Calculated properties

* ordered Ta₅Mo₀.₅W₀.₅ [C2/m, #12]: r²SCAN mean nearest-neighbour (NN) distance of molybdenum for a coordination number of 8 2.804 angstrom, mean nearest-neighbour (NN) distance of tungsten for a coordination number of 8 2.817 angstrom